Computed values

Crystal, Space group, Method, Reflectivity at 450 nm [%], Reflectivity at 550 nm [%], Reflectivity at 633 nm [%], Reflectivity at 650 nm [%]
BaAsTeO6, P312, DFT (r2SCAN), 13, 13, 11, 11
Zn3Ga2Al3, Cmcm, DFT (r2SCAN), 85, 84, 80, 80